We ran r²SCAN on Ag5MnSe5 (C2/m) and found that its DOS at the Fermi level is 0.37 per eV per atom.
We ran r²SCAN on Y<sub>3</sub>AlTiS<sub>7</sub> (P6<sub>3</sub>) and found that its atomic volume is 20.8 Å³ per atom.
When Y<sub>3</sub>FeO<sub>6</sub> (Cmc2<sub>1</sub>) is calculated with r²SCAN+U, the upper-bound estimate of the polarization reversal barrier E<sub>b</sub> is 190 meV per atom, the upper bound on the polar well depth is 190 meV per atom, the upper limit of the intrinsic coercive field is 140 MV/cm and the E<sub>nonpolar</sub> − E<sub>polar</sub> is 190 meV per atom.
We ran HSE on the (101) surface plane of BaPr<sub>2</sub>MnS<sub>5</sub> (I4/mcm) (outermost layer S, subsurface BaMn, from the bulk band edges) (remark: 4f levels left out) and found that its surface ionization potential is 4.95 eV.
We ran r²SCAN with HSE06 band edges on an AlPt/amorphous ZrO<sub>2</sub> gate stack (remark: a learned potential made the glass; doubtful) and found that its p-SBH is 3.918 eV.
When Ta<sub>2</sub>BS (P6<sub>3</sub>/mmc) is calculated with r²SCAN, the elastic constant C<sub>11</sub> is 352 GPa, the elastic constant C<sub>12</sub> is 100 GPa, the elastic constant C<sub>13</sub> is 137 GPa, the elastic constant C<sub>33</sub> is 361 GPa and the elastic constant C<sub>44</sub> is 150 GPa.
When CaMnF<sub>6</sub> (R-3) is calculated with GGA-PBEsol (remark: doubtful: two programs disagree under PBEsol), the atomic volume is 14.7 Å³ per atom.
When the 121Sb Mössbauer spectrum of La4SnSbSe2 (P2/m) is calculated with r²SCAN+rVV10, the isomeric shift of Sb referred to InSb is 1.16 mm/s, the electric quadrupole interaction parameter eQV_zz for antimony is -1.09 mm/s, the EFG tensor eigenvalue V<sub>zz</sub> for Sb is 2.49 ×10²¹ V/m² and the asymmetry parameter of the electric field gradient at Sb is 0.52.
When KCaInCl6 (P-31c) is calculated with r²SCAN + spin-orbit coupling, the spin splitting of the valence band is 0.00 meV, the k-linear spin-splitting coefficient of the valence band is 0.00 eV Å, the spin-splitting energy ΔE (CB) is 0.00 meV and the linear spin-splitting coefficient of the conduction band is 0.00 eV Å.
We ran r²SCAN+rVV10 with HSE06 band edges on P42/nmc HfO2(100) on Pnma ScAlO3(100), fit 2 and found that its VBO (HfO<sub>2</sub> − ScAlO<sub>3</sub>) is 0.911 eV and its CBO (HfO<sub>2</sub> − ScAlO<sub>3</sub>) is 0.680 eV.
When SrAgAu (C2/m) is calculated with r²SCAN, the elastic constant C<sub>44</sub> is 22.0 GPa, the elastic constant C<sub>55</sub> is 23.6 GPa, the elastic constant C<sub>66</sub> is 19.5 GPa, the elastic constant C<sub>15</sub> is 7.9 GPa, the elastic constant C<sub>25</sub> is 15.8 GPa and the elastic constant C<sub>35</sub> is 1.7 GPa.
When LiCdN (R3m) is calculated with r²SCAN, the nearest-neighbour N–N distance is 1.18 Å, the d<sub>NN</sub>(Li–N) is 2.09 Å and the nearest-neighbour Cd–Cd distance is 2.98 Å.
When Cs4PtP2S8 (P-1) is calculated with r²SCAN+rVV10, the elastic constant C<sub>11</sub> is 31.6 GPa, the elastic constant C<sub>12</sub> is 8.6 GPa, the elastic constant C<sub>13</sub> is 7.9 GPa, the elastic constant C<sub>22</sub> is 29.3 GPa, the elastic constant C<sub>23</sub> is 10.6 GPa and the elastic constant C<sub>33</sub> is 36.3 GPa.
In experiments on LiBr (Fm-3m), the band gap is 7.9 eV. In experiments on LiBr (rock salt, Fm-3m), the band gap is 7.6 eV (mostly low-temperature values). When wurtzite LiBr (P63mc) is calculated with HSE, the computed smallest direct gap is 6.15 eV, the bandgap calculated with spin–orbit coupling (SOC) is 5.99 eV and the computed direct band gap with SOC is 5.99 eV.
We ran GGA-PBEsol on Nb<sub>2</sub>AlSiGe (Imm2) and found that its elastic Debye temperature θ<sub>D</sub> is 474.2 K.
When Cd<sub>2</sub>Hg<sub>2</sub>SSe<sub>3</sub> (P3m1) is calculated with r²SCAN (remark: doubtful: the gap is so narrow that the bands may be crossed or inverted), the computed band gap E<sub>g</sub> is 0.08 eV.